Calculated properties

[r2SCAN + SOC] orthorhombic Sc2Mg3Fe2 (Cmmm): orbital moments (spins along c, Sc) = -0.002 μB
[r2SCAN with HSE06 band edges] aluminum nitride (10-10) with a titanium diboride overlayer (remark: this method failed its lab check): electron barrier = 2.53 eV, hole barrier = 3.08 eV
[r2SCAN+U] monoclinic MnIn2F8 (C2/m): mean phonon frequency (Mn) = 206 cm-1, mean phonon frequency (In) = 179 cm-1, mean phonon frequency (F) = 287 cm-1
[DFT-r2SCAN] monoclinic Rb2K2Hg2O (C2/m): quadrupole coupling size (K) = 7.91 MHz, highest NQR line (K) = 4.01 MHz, field gradient Vzz (O) = 0.51 ×10²¹ V/m², field gradient's asymmetry (O) = 0.85, quadrupole coupling size (O) = 0.317 MHz, highest NQR line (O) = 0.086 MHz
[MACE-MPA-0 (machine-learned potential)] rhombohedral ordered Cd0.5Zn0.5Te (R3m) (remark: without LO-TO splitting): highest zone-center phonon = 175 cm-1
[r2SCAN+rVV10] monoclinic MoHS (P21/m): mean Bader basin volume (Mo) = 13.3 Å³, mean Bader basin volume (H) = 6.6 Å³, mean Bader basin volume (S) = 23.3 Å³
[DFT-r2SCAN] chalcopyrite CuBSe2, neutral missing Se atom (v_Se), Se-rich growth conditions: unrelaxed formation energy = 4.47 eV, change of net moment = 0.0 μB
[DD-RSH-CAM with spin-orbit coupling] ScRhTe (F-43m): calculated band gap = 0.8 eV
[DFT-r2SCAN] monoclinic MgRuSn2O6 (C2/m) (remark: doubtful: it relaxed to a cell whose proportions differ from the given one's by over 8%; without LO-TO splitting): highest zone-center phonon = 664 cm-1
[DD-r2SCANH] tetragonal RbLiMgCl4 (I4mm): calculated band gap = 7.6 eV
[DFT-r2SCAN] Hf2Sn2O (P-3m1): lowest optical phonon at the zone centre (negative if imaginary) = 39.04 cm⁻¹
[r2SCAN+rVV10] hexagonal ordered Sr0.5Ca0.5As (P-62m), evaluated at temperature T = 300 K: lattice thermal conductivity (a) = 4.2 W/(m K), lattice thermal conductivity (b) = 4.2 W/(m K), lattice thermal conductivity (c) = 4.2 W/(m K)
[DFT-r2SCAN] tetragonal Y5Au2Sb (I4/mcm), 121Sb Mössbauer spectrum: isomer shift against InSb (Sb) = 1.69 mm/s, quadrupole coupling (Sb) = 2.12 mm/s, field gradient Vzz (Sb) = -4.84 ×10²¹ V/m², field gradient's asymmetry (Sb) = 0.00
[optB88-vdW] trigonal CGe4Si (P3m1) (remark: doubtful: it includes the strain energy of another functional's geometry): formation energy = 0.4 eV/atom
[r2SCAN+rVV10] monoclinic Na2PaSb2Se6 (C2/m): mean Bader basin volume (Na) = 9.7 Å³, mean Bader basin volume (Pa) = 21.6 Å³, mean Bader basin volume (Sb) = 22.0 Å³, mean Bader basin volume (Se) = 36.6 Å³
[r2SCAN+rVV10 with HSE06 band edges] monoclinic Ba3Bi2Se6 (C2/m), missing Bi atom (v_Bi), Wyckoff site 4i, x = 0.37, y = 0, z = 0.45 (remark: further charges may be stable): transition level above valence band (+1/-1) = 0.61 eV, transition level below conduction band (+1/-1) = 0.62 eV, transition level above valence band (-1/-3) = 0.96 eV, transition level below conduction band (-1/-3) = 0.28 eV
[DFT-r2SCAN] monoclinic CuRhSe2 (P21/m): mean Bader charge (Cu) = 0.30 e, mean Bader charge (Rh) = 0.37 e, mean Bader charge (Se) = -0.34 e
[DFT-r2SCAN] orthorhombic Ba2In2O5 (Pmm2): energy above hull = 70 meV/atom, cohesive energy = 4.81 eV/atom, density = 6.50 g/cm³
[DFT-r2SCAN] tetragonal Pt4Cu3Si (I4/mmm): field gradient Vzz (Si) = -0.74 ×10²¹ V/m², field gradient's asymmetry (Si) = 0.00
[r2SCAN+rVV10] tetragonal GeTe2 (I-42d): magnetic moment = 0.0 μB/atom
[DFT-r2SCAN] monoclinic Sr8Au2Zn (C2/m): net spin moment (with spin-orbit coupling) = 0.24 μB per formula unit
[DFT-r2SCAN] Y4Pd3Cu (Pmm2): electron phonon coupling lambda = 0.31, three lowest branches share of lambda = 25 %, superconducting temperature = 0.00 K, superconducting temperature anisotropic = 0.00 K, Sommerfeld coefficient with phonon enhancement = 16 mJ/(K² mol of formula units), states of both spins at Fermi level = 0.66 per eV per atom
[DFT-r2SCAN] rhombohedral CmAuAl4Ge2 (R-3m): mean Bader charge (Cm) = 1.41 e, mean Bader charge (Au) = -4.10 e, mean Bader charge (Al) = 1.83 e, mean Bader charge (Ge) = -2.32 e
[r2SCAN+rVV10] monoclinic LiCuCdSiSe4 (Pc): calculated band gap = 1.6 eV
[r2SCAN+rVV10] non-crystalline Si-Al-O-N (cation ratio Si:Al = 88:12, N/(N+O) = 0.66) (remark: a learned potential made the glass): density = 2.95 g/cm³
[r2SCAN+rVV10] amorphous Si87Zr13 oxynitride with 57% N (remark: a learned potential made the glass): harmonic heat capacity (100 K) = 0.183 J/(g K), harmonic heat capacity (150 K) = 0.318 J/(g K), harmonic heat capacity (200 K) = 0.438 J/(g K), harmonic heat capacity (250 K) = 0.542 J/(g K), harmonic heat capacity (300 K) = 0.629 J/(g K), harmonic heat capacity (400 K) = 0.758 J/(g K)
[r2SCAN + SOC] tetragonal NdTeCl (P4/nmm) (remark: The undoped crystal's own electrons and holes change the coefficient by 10 μV/K or more up to 10¹⁸ per cm³ at 600 K and up to 10¹⁹ at 900 K, and the second set's often at heavier doping and lower temperature too. Those values hang on the gap, and on giving electrons and holes the same relaxation time. r2SCAN usually makes a gap too narrow. In the DFT code and without spin-orbit coupling, HSE06 gives these bands a gap of 1.00 eV): undoped Seebeck coefficient with scattering by density of states (300 K) = -60 μV/K, undoped Seebeck coefficient with scattering by density of states (600 K) = -135 μV/K, undoped Seebeck coefficient with scattering by density of states (900 K) = -158 μV/K
[r2SCAN + SOC] tetragonal ScCo4Zn8 (I4/mmm): spin magnetisation = 0.38 T
[DFT-r2SCAN] SrCaMgWO6 (Pc): formation energy = -3.0 eV/atom
[DFT-r2SCAN] trigonal LaMgIr2Ga2 (P-3m1): resistivity times mean free path along worst axis = 42.8 ×10⁻¹⁶ Ω m²
[r2SCAN+rVV10 shifted to the HSE06 gap] C4H4N4O (P21/c): refractive index at long wavelengths = 1.64, electronic permittivity = 2.67, refractive index at 589 nm = 1.66, birefringence at long wavelengths = 0.195, birefringence at 589 nm = 0.206, Abbe number = 41
[DFT-r2SCAN] SrAg6Al4 (P-6m2): field gradient Vzz (Sr) = -2.10 ×10²¹ V/m², field gradient's asymmetry (Sr) = 0.00, quadrupole coupling size (Sr) = 15.5 MHz, highest NQR line (Sr) = 2.58 MHz